Computed values

Within HSE06, monoclinic cesium silver chromium telluride Cs2Ag2CrTe4 (space group C2/m) is found to have a theoretical band gap Eg of 0.00 eV.
MgHf4Co5 (space group P4/mmm) was studied in r2SCAN, where its Hf 5d PDOS at EF (states/eV/Hf atom) equals 0.35 and its Co 3d PDOS at EF (states/eV/Co atom) equals 0.16.
Within r2SCAN, melilite-type Ho2Be2SiO7 (remark: 4f levels left out) is found to have a band-gap shift per unit pressure of 25.1 meV/GPa, a theoretical dE_g/d ln V of -4.46 eV, a theoretical change in the smallest direct energy gap per unit volumetric strain of -4.16 eV and a bulk modulus of 177 GPa.
Ca2ScSbO6 (space group C2/m) was studied in r2SCAN, where its average electron effective mass equals 0.66 m0.
P-type carriers in rhombohedral LaAl(BO3)2 (space group R-3) was studied in r2SCAN + SOC, where its maximum PF/τ at room temperature equals 29 ×10¹⁰ W/(m K² s), its maximum PF/τ at 600 K equals 29 ×10¹⁰ W/(m K² s) and its maximum PF/τ at 900 K equals 26 ×10¹⁰ W/(m K² s).
Within HSE06, orthorhombic BaTeS3 (space group Pna21) is found to have a theoretical band gap Eg of 2.00 eV.
hexagonal Zr-V-Ga compound Zr6VGa2 (space group P-62m) was studied in r2SCAN, where its hyperbolic bandwidth equals 0.00 eV and its mean interband ε″ (800–2500 nm) equals 45.
Within r2SCAN, a neutral Nb vacancy in BaBiNbO6 (space group P-31c) (Nb-rich) is found to have an unrelaxed E_form of 18.17 eV.
Within AM05, tetragonal strontium molybdenum sulfide SrMoS4 (space group I41/amd) (biaxially strained by +3% in the (001) plane) is found to have a theoretical lowest direct bandgap of 1.273 eV.
Within G0W0@r2SCAN (with r2SCAN's spin-orbit coupling added), UO3 (space group Pm-3m) is found to have a theoretical Eg,dir − Eg (G0W0+SOC) of 0.53 eV.
Within r2SCAN, tetragonal yttrium rhodium phosphide YRh4P2 (space group P42/mnm) is found to have a DOS at the Fermi level of 0.60 per eV per atom.
Within HSE06, orthorhombic lithium chromium bromide Li5CrBr8 (space group Cmmm) is found to have a theoretical min. direct gap of 3.35 eV.
Within PET-OMat-S (machine-learned potential), tetragonal Fe-Rh-In compound FeRh2In3 (space group P4/mmm) (remark: not the ground state) is found to have a second-order elastic constant C44 of 61.71 GPa and a Hill-averaged Poisson ratio of 0.353.
A small hole polaron in monoclinic GeSb4S7 (space group P21/m) was studied in r2SCAN+rVV10 (remark: no self-trapped carrier was found), where its trapping energy E_trap equals 0.00 eV.
Within r2SCAN, trigonal titanium silver boride TiAgB (space group P-3m1) is found to have an imaginary part of the dielectric constant due to interband transitions at 3 eV of 12 and an imaginary part of the dielectric constant due to interband transitions at 5 eV of 8.1.
the tetragonal strontium copper chromium arsenide SrCuCrAs2(100) surface (space group I-4m2) (slab thickness = 8.0 Å) was studied in PBEsol+DMFT, where its largest paramagnetic-state d-shell local moment at long times equals 3.798 μ_B and its largest instantaneous d-shell moment m_inst equals 3.966 μ_B.
tetragonal Fe-Ir-Al compound FeIr2Al3 (space group P4/mmm) was studied in MACE-MPA-0 (machine-learned potential) (remark: without LO-TO splitting), where its highest optical phonon frequency at Γ equals 365 1/cm.
Within PET-MAD-S 1.6 (machine-learned potential), rhombohedral cesium yttrium oxide CsYO2 (space group R-3m) is found to have a lowest zone-centre optic mode frequency (negative when imaginary) of 54.20 1/cm.
Within r2SCAN+rVV10 with HSE06 band edges, In_i in cubic indium aluminum antimonide In3AlSb4 (space group P-43m) (in the growth limit that most favours this defect) (remark: further charges may be stable) is found to have a formation energy at the VBM for charge state +2 of 1.41 eV, a formation energy at the VBM for charge state +1 of 1.25 eV and a formation energy at the VBM for charge state 0 of 2.08 eV.
N-type conduction in rhombohedral aluminum arsenite (AlAsO3) (space group R-3) was studied in r2SCAN + SOC, where its Seebeck coefficient S at T = 900 K and doping concentration 1e+18 cm⁻³ equals -786 μV/K, its Seebeck coefficient S at T = 900 K and doping concentration 1e+19 cm⁻³ equals -588 μV/K, its Seebeck coefficient S at T = 900 K and doping concentration 1e+20 cm⁻³ equals -390 μV/K and its Seebeck coefficient S at T = 900 K and doping concentration 1e+21 cm⁻³ equals -191 μV/K.
tetragonal yttrium ruthenium platinum silicide Y2Ru3PtSi4 (space group P-4m2) was studied in r2SCAN, where its CIELAB lightness equals 75, its redness (a*) equals -6, its CIELAB b* equals 7 and its chroma in the CIE L*a*b* colour space equals 10.
Within r2SCAN+rVV10 with HSE06 band edges, V_Zn in monoclinic magnesium zinc selenide MgZnSe2 (space group Cm) (Wyckoff site 2a, x = 0.75, y = 0, z = 0.25) is found to have a full width at half maximum of the emission band at room temperature for electron capture at charge -1 of 0.38 eV.
Within r2SCAN, SrHfIr2Al (space group I-4m2) is found to have a K0 of 123 GPa.
Within r2SCAN, Sc5Ge2As (space group I4/mcm) is found to have a NN Sc–Ge separation of 2.72 angstrom and a NN Sc–As separation of 2.98 angstrom.